DFT results

At the HSE06 level, MnTiI2Cl2 (space group P-3m1) shows a cell volume (Z = 1) of 192.3 Å³.
According to PET-OMat-S (machine-learned potential), Ti5TaRu6 (space group Cmmm) has a cell volume of 356.8 Å³ and a number of atoms in the cell of 24.
At the r²SCAN+rVV10 level, Cs2Rb2Sb2O5 (space group Cm) shows a cell volume (22 atoms) of 544.1 Å³.
According to r2SCAN, Li7Cu2N3 (space group R-3m) has a cell volume (hexagonal axes) of 384.5 Å³ and a number of formula units Z of 3.
According to r2SCAN, CrCmOTe2 (space group C2/m) has a cell volume of 435.4 Å³ and a number of atoms in the cell of 20.
At the PET-MAD-S 1.6 (machine-learned potential) level, In2Ga2BNP4 (space group Cm) shows a cell volume (Z = 2) of 364.1 Å³.
At the r2SCAN level, CaNi (space group P63/mmc) shows a cell volume (4 atoms) of 86.68 Å³.
At the PBE level, Ga2AlP3 (space group Imm2) shows a cell volume of 254.2 Å³, a number of atoms in the cell of 12 and a volume per atom of 21.18 Å³.
At the PBEsol level, HfTiSn2C4 (space group P3m1) shows a cell volume of 121.1 Å³ and a number of atoms in the cell of 8.
According to r2SCAN, Ni3GaB2 (space group C2/m) has a cell volume of 222.5 Å³, a number of atoms in the cell of 24 and a volume per atom of 9.270 Å³.
At the r2SCAN level, WFe14Al (space group P4/mmm) shows a cell volume (Z = 1) of 192.2 Å³.
According to r²SCAN+rVV10, Tl3SeCl (space group P3m1) has a cell volume (5 atoms) of 161.4 Å³ and a volume per atom of 32.28 Å³.
At the MACE-MPA-0 (machine-learned potential) level, RbK3Sn2I12 (space group P1) shows a cell volume (18 atoms) of 812.8 Å³.
At the HSE06 level, AlB2-type ZrB2 (space group P6/mmm) shows a cell volume of 30.46 Å³ and a number of formula units Z of 1.
According to HISS, PtAu2Cu (space group Cmmm) has a cell volume (8 atoms) of 125.0 Å³ and a volume per atom of 15.63 Å³.
At the r²SCAN+rVV10 level, ErTl3 (space group Pm-3m) (remark: not the ground state) shows a cell volume (Z = 1) of 104.8 Å³ and a volume per atom of 26.20 Å³.
At the vdW-DF3-opt1 level, TiTa5Pt2 (space group P-4m2) shows a cell volume of 134.0 Å³ and a number of atoms in the cell of 8.
According to r²SCAN+D3(BJ), chalcopyrite CuAlS2 has a cell volume of 289.3 Å³ and a number of atoms in the cell of 16.
At the r2SCAN level, L12 CrNi3 (space group Pm-3m) shows a cell volume (Z = 1) of 43.91 Å³.
According to r2SCAN, Ba2NiAgN (space group P4/mmm) has a cell volume (Z = 1) of 119.9 Å³.
According to PBEsol, vacancy-ordered double perovskite Cs2TeBr6 has a cell volume of 1285 Å³ and a number of formula units Z of 4.
At the r2SCAN level, Pd8Al2Sn (space group Immm) shows a cell volume of 339.5 Å³ and a number of atoms in the cell of 22.
At the RPBE level, Ti3VO8 (space group P-4m2) shows a cell volume (12 atoms) of 141.2 Å³.
According to r2SCAN, Ca11Si4O19 (space group Cm) has a cell volume (Z = 2) of 959.5 Å³.
At the r2SCAN level, SrCd2 (space group P6/mmm) shows a cell volume of 89.04 Å³, a number of atoms in the cell of 3 and a volume per atom of 29.68 Å³.
According to PET-OMat-S (machine-learned potential), Ce4PdPtN4 (space group Cmmm) has a cell volume of 325.0 Å³, a number of formula units Z of 2 and a volume per atom of 16.25 Å³.
At the PBEsol level, Y2Ag2Sn (space group P2/m) shows a cell volume (5 atoms) of 114.0 Å³ and a volume per atom of 22.79 Å³.
According to r2SCAN, Dy3Cu4Si4 (space group Immm) has a cell volume of 365.2 Å³ and a number of formula units Z of 2.
According to r2SCAN, TaW2Mo (space group C2/c) has a cell volume (Z = 4) of 261.2 Å³ and a volume per atom of 16.33 Å³.
According to PBEsol, Ba4Ti4P7N (space group I-42m) has a cell volume of 744.2 Å³, a number of atoms in the cell of 32 and a volume per atom of 23.25 Å³.
At the r²SCAN+rVV10 level, Mg4Pt2GaSi (space group P-6m2) shows a cell volume of 137.1 Å³ and a number of formula units Z of 1.
According to LDA, Ti4WRu3 (space group P4/mmm) has a cell volume of 113.2 Å³ and a number of atoms in the cell of 8.